1. WCo3 (P-6m2): r2SCAN K 223 GPa
2. LaK3Te2O9 (P6_3/mmc): r2SCAN K 90 GPa